First-principles data

[r2SCAN+rVV10] MgZnSe₂ (I-42d, No. 122), neutral V_Se defect, selenium chemical potential at its upper limit: defect formation energy = 4.16 eV
[r²SCAN] Ti₄FeSi (P4/mcc, No. 124): states at the Fermi level per eV per atom of its element (Ti 3d) = 0.75, states at the Fermi level per eV per atom of its element (Fe 3d) = 0.46, states at the Fermi level per eV per atom of its element (Si 3p) = 0.095
[r2SCAN+D3(BJ)] Sb₄O₂S₂TeSe (P-1, No. 2), ordered, space group P-1, 67% unlike pairs: volume = 23.8 Å³/atom
[r²SCAN] SrBi₂ScO₆ (R3, No. 146): elastic constant (C11) = 173 GPa, elastic constant (C12) = 123 GPa, elastic constant (C13) = 82.0 GPa, elastic constant (C33) = 121 GPa, elastic constant (C44) = 39.2 GPa, elastic constant (C14) = -9.3 GPa
[HSE06] Au₂Pd₃Sn₂ (C2/m, No. 12): density of states within about 0.2 eV of the Fermi level = 0.251 states/eV per atom
[r²SCAN] La₂YRh₄Sb₃ (P-4m2, No. 115): resistivity times mean free path along worst axis = 33.6 ×10⁻¹⁶ Ω m², spin polarisation of current = 9 %
[an independent-particle absorption spectrum (r2SCAN, shifted to G0W0's gap)] InGaS3 (Cmc21), gap: G0W0, wavelength: 589, thickness: 500: calculated height of the onset of absorption above the band gap = 0.20 eV, refractive index at 589 nm = 2.54, birefringence at 589 nm = 0.102
[r2SCAN+rVV10] Nd₅Mg₂ (C2/c, No. 15): bulk modulus = 35 GPa
[r²SCAN] Sr₂AgZn (Amm2, No. 38): shear modulus = 11.5 GPa, Young's modulus = 30.4 GPa, Poisson ratio = 0.32, density = 4.58 g/cm³, hydrostatic bulk modulus = 27.4 GPa, universal anisotropy index = 0.48
[r2SCAN+U+rVV10] Rb₃VCl₆ (C2/c, No. 15): nearest neighbours (V–Cl) = 2.37 Å, nearest neighbours (Rb–Cl) = 3.16 Å
[PBEsol] TiTaMoCo (F-43m, No. 216): bulk modulus = 218 GPa
[r²SCAN] NiRh₆Pt₅ (Immm, No. 71): resistivity times mean free path along worst axis = 6.13 ×10⁻¹⁶ Ω m², spin polarisation of current = -31 %